Simulation summary

Crystal  Space group  Method  Specific heat capacity at constant volume cV (T = 298 K) [J/(g K)]
MgCdTe2  Pm  r2SCAN+rVV10  0.244
TlSbH2Cl8  P-1  r2SCAN+rVV10  0.427
orthorhombic Ba₂AgF₈  Immm  r²SCAN  0.458
rhombohedral BaHf(BO₃)₂  R3̄c  r²SCAN  0.377
monoclinic UBr₂Cl₂  C2/m  r2SCAN+rVV10  0.255
trigonal Ba₃Ge₆O₉N₄  P3  r²SCAN  0.388
orthorhombic chromium(III) oxychloride  Pmmn  r2SCAN+U+rVV10  0.570
monoclinic PbCdOCl₂  P2₁/c  r²SCAN  0.283
CaAl2O4  P21/c  r²SCAN  0.757
monoclinic Ba₂CaAl₂As₄  C2/m  r2SCAN+rVV10  0.315
orthorhombic Ba₂MgAsP  Cmc2₁  r2SCAN+rVV10  0.293
triclinic CdCON₂H₄Cl₂  P1̄  r2SCAN+rVV10  0.638